Computed values

Compound & Space group & System & Theory & Result \\
\hline
TiPd$_{6}$In intermetallic & P4/mmm, No. 123 & - & HISS & density of states within about 0.2 eV of the Fermi energy 0.161 states/eV per atom \\
MnFe$_{3}$Ni$_{2}$ intermetallic & C2/m, No. 12 & (001) facet, t$_{film}$ = 15.6 Å & r²SCAN & density of states within about 0.2 eV of the Fermi energy 0.753 states/eV per atom; DOS spin polarization near E$_{F}$ -57.25 %; maximum site-projected spin moment 3.837 μB \\
ScTiIrNi intermetallic & F$\bar{4}$3m, No. 216 & - & rev-vdW-DF2 & density of states within about 0.2 eV of the Fermi energy 0.892 states/eV per atom; average Fermi velocity 3.271 10⁵ m/s \\
Ta$_{2}$NbP (tantalum niobium phosphide) & - & film with its surfaces parallel to the (010) planes, thickness t ≈ 14 Å (ordered-cell indices), Zr substitution at the outermost Nb sites & HSE03 & density of states within about 0.2 eV of the Fermi energy 0.562 states/eV per atom \\
PdAs$_{2}$O$_{6}$ (palladium(II) metaarsenate) & P$\bar{3}$1m, No. 162 & biaxial ε$_{∥}$ = -1%, (10$\bar{1}$0) plane & optB88-vdW & density of states within about 0.2 eV of the Fermi energy 0.437 states/eV per atom \\
ErAu5 & F-43m & - & GGA-PBEsol & density of states within about 0.2 eV of the Fermi energy 1.558 states/eV per atom; DOS spin polarization near E$_{F}$ -71.01 %; maximum site-projected spin moment 2.475 μB \\
Nb5Ru & P4/mmm & - & GGA-PBEsol & density of states within about 0.2 eV of the Fermi energy 0.728 states/eV per atom; Voigt–Reuss–Hill shear modulus 56.96 GPa; Hill-averaged Young's modulus 156.6 GPa; elastic constant C$_{11}$ 300.8 GPa; elastic constant C$_{12}$ 185.9 GPa; elastic constant C$_{13}$ 142.8 GPa \\
MgHfNiCu intermetallic & F$\bar{4}$3m, No. 216 & (110) facet, t$_{film}$ = 6.6 Å & GGA-PBEsol & density of states within about 0.2 eV of the Fermi energy 0.608 states/eV per atom \\
MoHfS$_{3}$Te & P3m1, No. 156 & - & rev-vdW-DF2 & density of states within about 0.2 eV of the Fermi energy 0.449 states/eV per atom \\
BaMgSi$_{3}$ (barium magnesium silicide) & I$\bar{4}$m2, No. 119 & - & AM05 & density of states within about 0.2 eV of the Fermi energy 0.334 states/eV per atom \\
HfZrNbN$_{2}$ (hafnium zirconium niobium nitride) & R3m, No. 160 & - & MS0 & density of states within about 0.2 eV of the Fermi energy 0.349 states/eV per atom \\
Ta$_{2}$Nb$_{7}$ intermetallic & C2/m, No. 12 & external pressure of 2 GPa & HSE & density of states within about 0.2 eV of the Fermi energy 1.120 states/eV per atom \\
FeCoPt intermetallic & I4mm, No. 107 & - & HSEsol & density of states within about 0.2 eV of the Fermi energy 0.362 states/eV per atom; DOS spin polarization near E$_{F}$ -41.83 %; maximum site-projected spin moment 3.354 μB \\
Rh$_{2}$Cu intermetallic & I4/mmm, No. 139 & - & WC+SOC & density of states within about 0.2 eV of the Fermi energy 1.428 states/eV per atom; average Fermi velocity 3.088 10⁵ m/s \\